r2SCAN + spin-orbit coupling run on MgGe₂Se₃ [Immm], conduction electrons (remark: The undoped crystal's own electrons and holes change the coefficient by 10 μV/K or more up to 10¹⁹ per cm³ at 900 K, and the second set's often at heavier doping and lower temperature too. Those values hang on the gap, and on giving electrons and holes the same relaxation time. r2SCAN usually makes a gap too narrow. HSE06 gives these bands a gap of 0.88 eV) finished: Seebeck coefficient at 600 K (doping 1e+18 per cm³) = -611 μV/K, Seebeck coefficient at 600 K (doping 1e+19 per cm³) = -419 μV/K, Seebeck coefficient at 600 K (doping 1e+20 per cm³) = -236 μV/K, Seebeck coefficient at 600 K (doping 1e+21 per cm³) = -96 μV/K
HSE06 + spin-orbit coupling run on double perovskite Ba2YBiO6 [Fm-3m], electrons finished: Seebeck coefficient at 600 K (doping 1e+18 per cm³) = -606 μV/K, Seebeck coefficient at 600 K (doping 1e+19 per cm³) = -408 μV/K, Seebeck coefficient at 600 K (doping 1e+20 per cm³) = -218 μV/K, Seebeck coefficient at 600 K (doping 1e+21 per cm³) = -73 μV/K
r2SCAN + spin-orbit coupling run on C12H12CdN12 [P-1], electrons finished: Seebeck coefficient at 600 K (doping 1e+18 per cm³) = -730 μV/K, Seebeck coefficient at 600 K (doping 1e+19 per cm³) = -532 μV/K, Seebeck coefficient at 600 K (doping 1e+20 per cm³) = -333 μV/K, Seebeck coefficient at 600 K (doping 1e+21 per cm³) = -137 μV/K
HSE06 + spin-orbit coupling run on chalcopyrite MgSiN₂, p-type transport finished: Seebeck coefficient at 600 K (doping 1e+18 per cm³) = 809 μV/K, Seebeck coefficient at 600 K (doping 1e+19 per cm³) = 611 μV/K, Seebeck coefficient at 600 K (doping 1e+20 per cm³) = 414 μV/K, Seebeck coefficient at 600 K (doping 1e+21 per cm³) = 228 μV/K